DFT results

Calculations on Y₂InGe₂ [P4/mbm] with r2SCAN yield a V/N of 22.8 Å^3/atom.

With HSE06, we obtain for Li₄HfO₄ [Cmcm] a V/N of 10.6 Å^3/atom.

Calculations on chalcopyrite-type CuPN₂ with HSE06 yield a calculated minimum direct energy gap of 3.64 eV.

With HSE06, we obtain for PoTe [P3221] a calculated minimum direct energy gap of 0.42 eV.

Calculations on AuCu3-type YIn₃ (-4.5% biaxial strain in the (001) plane) with WC yield a near-Fermi-level density of states (DOS, window half-width ≈ 0.2 eV) of 0.511 states/eV per atom.

With HSE06, we obtain for BaAgP₇ [P2₁] a calculated minimum direct energy gap of 2.38 eV.

With mBJ, we obtain for InAl₂P₂As [I4̄m2] a hole effective mass mh* harmonically averaged over directions of 0.332 m_0.

With PBEsol, we obtain for B3 AlP (+1% biaxial strain in the (001) plane) a lowest optical-branch frequency at the BZ center (negative for an imaginary mode) of 427.9 1/cm, an orientation-averaged phonon thermal conductivity at 300 K of 84.67 W m⁻¹ K⁻¹, a 300 K lattice thermal conductivity (LTC) transverse to the c axis of 86.35 W m⁻¹ K⁻¹, a κL,c(300 K) of 81.32 W m⁻¹ K⁻¹ and an isotopically pure lattice thermal conductivity κ_pure at 300 K, averaged over x, y and z of 84.67 W m⁻¹ K⁻¹. Experiment gives unstrained AlP (F-43m) a thermal conductivity of 0.9 W/(cm K), or 90 W/(m K) (300 K). Experiment gives unstrained AlP (zincblende, F-43m) a thermal conductivity of 90 W/(m K) (298 K) and a thermal conductivity of 0.9 W/(cm K).